Simulation summary

Compound, Space group, Functional, K_0 [GPa]
Cs3SI, #62, r²SCAN, 10
Hf2Fe3Si, #194, r²SCAN, 168
Mn4CoPb2, I4/mcm, r²SCAN, 57
In2BN2P, #44, GGA-PBEsol, 137
CsCu3TiSe4, #11, r²SCAN+rVV10, 29
Cs3ZnBr5, #140, r²SCAN+rVV10, 14
Ta3MnAl2C, Fd-3m, r²SCAN, 202
CsGdCdTe3, #63, r²SCAN+rVV10, 21